DFT results

1. La2CuAu3Sn4 (P-4m2): MACE-MPA-0 (machine-learned potential) volume of the unit cell 243.8 Å³, number of formula units Z 1
2. NbOs (Pm-3m): PBE cell volume (Z = 1) 32.36 Å³
3. LaFe2Zn2C (P4/mmm): r²SCAN+rVV10 cell volume 90.17 Å³, number of atoms in the cell 6
4. TaSi5C6 (P3m1): GFN1-xTB (tight binding) unit-cell volume 140.5 Å³, number of atoms in the cell 12
5. Nb2CN (P4/mmm): PET-OMat-S (machine-learned potential) unit-cell volume (4 atoms) 44.99 Å³
6. BaInO (Pmmm): r2SCAN cell volume 1052 Å³, number of atoms in the cell 45
7. RbKCaSnO4 (P2/m): PBEsol cell volume V (Z = 1) 121.5 Å³
8. rock-salt tin selenide: PBEsol cell volume V (8 atoms) 210.0 Å³
9. ZrSeS (P3m1): vdW-DF2 unit cell volume 80.10 Å³, number of formula units Z 1, volume per atom 26.70 Å³
10. CaBiI3 (P2_1/m): r²SCAN+rVV10 cell volume V (Z = 4) 804.0 Å³, volume per atom 40.20 Å³
11. 2H-LiTaSe2 (P6_3/mmc): PBEsol unit cell volume 140.5 Å³, number of atoms in the cell 8
12. SrSbF7 (P-1): r2SCAN volume of the conventional unit cell (18 atoms) 268.4 Å³, volume per atom 14.91 Å³